Computed values

We ran r2SCAN+U on SrW2O6 (C2/m) and found that its average Sr vibrational frequency ωav is 122 cm⁻¹, its average W vibrational frequency ωav is 176 cm⁻¹ and its average O vibrational frequency ωav is 456 cm⁻¹.

We ran DFT (r2SCAN) on Ho3ScO6 (R-3) and found that its average Ho vibrational frequency ωav is 149 cm⁻¹, its average Sc vibrational frequency ωav is 295 cm⁻¹ and its average O vibrational frequency ωav is 420 cm⁻¹.

We ran r2SCAN+rVV10 on C12H6MnN2O4 (C2/c) and found that its average Mn vibrational frequency ωav is 181 cm⁻¹, its average C vibrational frequency ωav is 895 cm⁻¹, its average O vibrational frequency ωav is 490 cm⁻¹, its average N vibrational frequency ωav is 723 cm⁻¹ and its average H vibrational frequency ωav is 1669 cm⁻¹.

When H2S (hydrogen sulfide) (Pbcm) is calculated with r2SCAN+rVV10, the average H vibrational frequency ωav is 1188 cm⁻¹ and the average S vibrational frequency ωav is 156 cm⁻¹.

When PtGeO4 (C2/m) is calculated with r2SCAN+rVV10, the average Pt vibrational frequency ωav is 212 cm⁻¹, the average Ge vibrational frequency ωav is 265 cm⁻¹ and the average O vibrational frequency ωav is 528 cm⁻¹.

We ran DFT (r2SCAN) on CuAl5Se8 (P-42m) and found that its average Cu vibrational frequency ωav is 114 cm⁻¹, its average Al vibrational frequency ωav is 306 cm⁻¹ and its average Se vibrational frequency ωav is 150 cm⁻¹.

We ran DFT (r2SCAN) on Rb2Zn(H2P2O7)2·2H2O (P-1) and found that its average Rb vibrational frequency ωav is 71 cm⁻¹, its average Zn vibrational frequency ωav is 167 cm⁻¹, its average H vibrational frequency ωav is 1628 cm⁻¹, its average P vibrational frequency ωav is 633 cm⁻¹ and its average O vibrational frequency ωav is 494 cm⁻¹.

We ran DFT (r2SCAN) on hexagonal lanthanum phosphate and found that its average La vibrational frequency ωav is 136 cm⁻¹, its average P vibrational frequency ωav is 643 cm⁻¹ and its average O vibrational frequency ωav is 487 cm⁻¹.

When tetragonal lithium iodate is calculated with DFT (r2SCAN), the average Li vibrational frequency ωav is 403 cm⁻¹, the average I vibrational frequency ωav is 189 cm⁻¹ and the average O vibrational frequency ωav is 409 cm⁻¹.

We ran r2SCAN+U on Ba2NiO4 (I4/mmm) and found that its average Ba vibrational frequency ωav is 113 cm⁻¹, its average Ni vibrational frequency ωav is 243 cm⁻¹ and its average O vibrational frequency ωav is 310 cm⁻¹.

When Sr2FePdO6 (R-3) is calculated with r2SCAN+U, the first moment of the normalized phonon density of states is 285 cm⁻¹, the Debye temperature from the mean lattice vibrational frequency is 547 K, the largest gap in the phonon spectrum is 80 cm⁻¹, the phonon zero-point energy EZP is 53.0 meV atom⁻¹ and the isochoric specific heat capacity (298 K) is 0.480 J/(g K).

We ran DFT (r2SCAN) on Ba2Sb2O7 (Imma) and found that its average Ba vibrational frequency ωav is 108 cm⁻¹, its average Sb vibrational frequency ωav is 228 cm⁻¹ and its average O vibrational frequency ωav is 414 cm⁻¹.